{"formula": "monoclinic Rb3NaIr2O8", "sg": "C2/m", "xc": "r²SCAN", "ΔE to next VB (same spin) [eV]": 0.03}
{"formula": "monoclinic KLiPuCl5", "sg": "C2/c", "xc": "r2SCAN+rVV10", "ΔE to next VB (same spin) [eV]": 0.00, "absolute energy difference between the majority- and minority-spin VBMs [eV]": 2.49}
{"formula": "orthorhombic LiU2O6", "sg": "Pnn2", "xc": "r2SCAN+U", "ΔE to next VB (same spin) [eV]": 0.00, "absolute energy difference between the majority- and minority-spin VBMs [eV]": 0.72}
{"formula": "trigonal BaNpTiO6", "sg": "P-31c", "xc": "r²SCAN", "ΔE to next VB (same spin) [eV]": 0.00, "absolute energy difference between the majority- and minority-spin VBMs [eV]": 0.76}